First-principles data

ThOSe (P4/nmm), holes by r²SCAN with spin–orbit coupling (remark: The undoped crystal's own electrons and holes change the coefficient by 10 μV/K or more up to 10¹⁸ per cm³ at 900 K, and the second set's often at heavier doping and lower temperature too. Those values hang on the gap, and on giving electrons and holes the same relaxation time. r2SCAN usually makes a gap too narrow. HSE06 gives these bands a gap of 1.36 eV) -> maximum S²σ/τ at room temperature 4.7 ×10¹⁰ W/(m K² s), maximum S²σ/τ at 600 K 14 ×10¹⁰ W/(m K² s), maximum S²σ/τ at 900 K 24 ×10¹⁰ W/(m K² s)
K2BaCr2O8 (potassium barium chromium oxide) (R-3m), holes in the valence band by HSE06 with spin–orbit coupling -> maximum S²σ/τ at room temperature 7.8 ×10¹⁰ W/(m K² s), maximum S²σ/τ at 600 K 16 ×10¹⁰ W/(m K² s), maximum S²σ/τ at 900 K 19 ×10¹⁰ W/(m K² s)
intermetallic PrCoAl4 (Pmma), free carriers (electrons) by r²SCAN with spin–orbit coupling (remark: The undoped crystal's own electrons and holes change the coefficient by 10 μV/K or more up to 10²¹ per cm³ at 300 K, up to 10²¹ at 600 K and up to 10²¹ at 900 K, and the second set's often at heavier doping and lower temperature too. Those values hang on the overlap, and on giving electrons and holes the same relaxation time. In the DFT code and without spin-orbit coupling, HSE06 gives these bands no gap) -> maximum S²σ/τ at room temperature 2.9 ×10¹⁰ W/(m K² s), maximum S²σ/τ at 600 K 5.3 ×10¹⁰ W/(m K² s), maximum S²σ/τ at 900 K 4.9 ×10¹⁰ W/(m K² s)
HgP2 (mercury phosphide) (Pna2_1), holes in the valence band by r²SCAN with spin–orbit coupling -> (S²σ/τ)_max at room temperature subject to abs(S) ≥ 100 μV/K 15 ×10¹⁰ W/(m K² s)